DFT results

1. alpha-gallium nitride: PBEsol on HSE06 bands + spin-orbit coupling hole mobility at 300 K (in the basal plane) 67.77 cm²/(V s), hole mobility at 300 K (along c) 53.64 cm²/(V s), hole mobility at 300 K (along the stress) 67.77 cm²/(V s), hole mobility at 300 K (across the stress, on average) 60.70 cm²/(V s); vs observed: hole mobility 30 cm²/(V s) (wurtzite), hole mobility 0.001 m²/(V s) (298 K, low field), hole mobility 30 cm²/(V s) (wurtzite, 300 K)